First-principles data

Zn₅HgO₆ (space group C2/m, #12)
functional: LDA
ΔE_f: -1.3 eV per atom